Simulation summary

Cs2ZnF5 in P4/mmm, tetragonal by hybrid DFT (HSE06) => unit-cell volume 175.2 Å³, number of formula units Z 1
MnAl31O47F in P1, triclinic by DFT (r2SCAN) => unit-cell volume (Z = 1) 672.8 Å³
WS2O in Cmme by DFT (PBEsol) => volume of the conventional unit cell (Z = 4) 364.5 Å³
Tl2CdCl4 in C2/c, monoclinic by r²SCAN+rVV10 => volume of the conventional unit cell 780.6 Å³, number of formula units Z 4
HfWO4 in I4_1md, tetragonal by DFT (PBEsol) => volume of the unit cell (Z = 4) 282.4 Å³
As2OSeS in P1, triclinic by DFT (LDA) (remark: doubtful: it relaxed to a cell whose proportions differ from the given one's by over 8%) => unit-cell volume 187.6 Å³, number of atoms in the cell 10
Zn2GaO3(NO3) in P-1, triclinic by r²SCAN+rVV10 => volume of the conventional unit cell 237.0 Å³, number of atoms in the cell 20
Mg3ZnGe2O8 in P-3m1, trigonal by rev-vdW-DF2 => volume of the unit cell 157.7 Å³, number of formula units Z 1, volume per atom 11.27 Å³
Cs2SeI4 in I4/mmm, tetragonal by DFT (PBEsol) => volume of the unit cell (14 atoms) 692.0 Å³
2H-tungsten diselenide in P6_3/mmc, hexagonal by GFN1-xTB (tight binding) => unit-cell volume (Z = 2) 113.1 Å³
Ca2AgZn4Si3 in P-4m2 by DFT (r2SCAN) => unit-cell volume (Z = 1) 181.8 Å³, volume per atom 18.18 Å³
AuLiTe4 in P2/c by DFT (PBEsol) => volume of the unit cell (12 atoms) 328.7 Å³, volume per atom 27.39 Å³
zinc-blende tin carbide by WC => conventional cell volume (Z = 4) 127.2 Å³
Ag6BiCl12 in R-3, rhombohedral by r²SCAN+rVV10 => unit cell volume (hexagonal axes, 57 atoms) 1529 Å³
PbMgTeO6 in P312, trigonal by DFT (r2SCAN) => volume of the conventional unit cell (9 atoms) 106.0 Å³
Ta2Mo2CN in P-3m1, trigonal by DFT (PBEsol) => volume of the conventional unit cell (Z = 1) 77.19 Å³
Sn5Si3C4 in Pm, monoclinic by DFT (PBE) => unit cell volume 225.9 Å³, number of formula units Z 1
GeSi3O8 in C2/m, monoclinic by PET-MAD-S 1.6 (machine-learned potential) => cell volume 195.8 Å³, number of formula units Z 2, volume per atom 8.158 Å³
Pb2Sn2S3Se in R3m, rhombohedral by hybrid DFT (HSE06) => unit cell volume (hexagonal axes) 633.6 Å³, number of atoms in the cell 24
Cd2Zn2Se2TeS in P3 by DFT (PBEsol) => conventional cell volume 612.2 Å³, number of formula units Z 3
Ru2Ni2Cu in P-3m1 by DFT (PBEsol) => volume of the unit cell (5 atoms) 60.02 Å³
Cs2MgZnCl6 in Fm-3m, cubic by hybrid DFT (HSE06) => volume of the unit cell (40 atoms) 1042 Å³
BaNd2O4 in Pnma by DFT (r2SCAN) => unit cell volume 481.3 Å³, number of formula units Z 4
BaPa2O6 in P63/mcm by r²SCANh => cell volume V (18 atoms) 338.4 Å³
L10 FeNi by EAM (force field) => conventional cell volume (2 atoms) 20.64 Å³
Mg3CdZn2S6 in Cm, monoclinic by DFT (PBEsol) => conventional cell volume 522.2 Å³, number of formula units Z 2
MgInVCl6 in P312, trigonal by DFT (PBEsol) => unit cell volume 231.5 Å³, number of formula units Z 1
Cu3AsS4 in Pmn21 by HSE12s => unit cell volume 297.9 Å³, number of formula units Z 2
Ba2ZrSnO6 in P4/mmm, tetragonal by DFT (PBEsol) => conventional cell volume 144.2 Å³, number of formula units Z 1
Co2Ag3Ru3 in Amm2, orthorhombic by DFT (PBEsol) => cell volume 220.7 Å³, number of formula units Z 2
Ba2PbSnF8 in P4mm, tetragonal by PET-MAD-S 1.6+D3(BJ) (machine-learned potential) => volume of the conventional unit cell 206.0 Å³, number of atoms in the cell 12, volume per atom 17.17 Å³
Si4GeSn3 in P2, monoclinic by DFT (LDA) => unit cell volume (8 atoms) 194.8 Å³